Simulation summary

Within r2SCAN, a (21-30)-oriented surface of Hf1 Ti2 (space group P6/mmm) is found to have a workfunction of 3.98 eV. Ca1 Cl1 I1 (space group C2/m) (at 1.5 gigapascals) was studied in rVV10, where its wavenumber of the lowest-lying optical phonon at the Brillouin zone centre (negative if imaginary) equals 40.71 cm-1.